First-principles data

Task: estimate the r²SCAN+U result for CeCs<sub>2</sub>Cl<sub>5</sub> (Pnma, no. 62).
Answer: theoretical smallest valence-to-conduction band separation at the same k-point 2.03 eV

Q: What does DFT (r2SCAN) give for AlIn<sub>5</sub>Zr<sub>6</sub> (Immm, no. 71)?
A: The electric field gradient (EFG) V<sub>zz</sub> at aluminum nuclei is -3.03 ×10²¹ V/m², the η<sub>Q</sub>(Al) is 0.11, the magnitude of C<sub>Q</sub>(Al) is 10.7 MHz and the Al NQR frequency ν<sub>NQR</sub> (highest line) is 3.21 MHz.

Q: What does r²SCAN+rVV10, against HSE06's band edges give for interstitial H in InHg<sub>2</sub>CuSe<sub>4</sub> (Cm, no. 8)?
A: The E<sub>f</sub>(H_i⁺, E<sub>F</sub> = E<sub>VBM</sub>) is 0.89 eV.

Task: estimate the r²SCAN+rVV10 result for CuS<sub>2</sub>C<sub>2</sub>N<sub>2</sub> (P-1, no. 2).
Answer: minimum carbon–nitrogen bond distance d<sub>min</sub> 1.17 Å, minimum carbon–sulfur bond distance d<sub>min</sub> 1.63 Å and minimum copper–nitrogen bond distance d<sub>min</sub> 1.87 Å

Q: What does hybrid DFT (HSE06) give for Zn<sub>2</sub>CaSi<sub>2</sub> (I4/mmm, no. 139) (in the unit cell of CaAu<sub>2</sub>Si<sub>2</sub>)?
A: The theoretical E<sub>g</sub> is 0.00 eV.

Task: estimate the SevenNet-0 (machine-learned potential) result for Ge<sub>2</sub>Sn<sub>5</sub>Si (Cmm2, no. 35) (+3% biaxial strain parallel to (001), zero out-of-plane strain).
Answer: lowest ω<sub>opt</sub>(Γ) (< 0 if imaginary) 33.00 cm-1

Q: What does hybrid DFT (HSE06) give for Nb<sub>2</sub>TiRa<sub>3</sub>O<sub>9</sub> (C2/m, no. 12)?
A: The largest absolute integrated magnetization in any Ti atomic sphere is 0.72 μB.

Q: What does DFT (PBEsol) give for Zn<sub>3</sub>Mg<sub>3</sub>S<sub>2</sub>Se<sub>4</sub> (Cm, no. 8) ([010] axis strained uniaxially by -1%)?
A: The cell volume per atom is 23.0 Å³ per atom.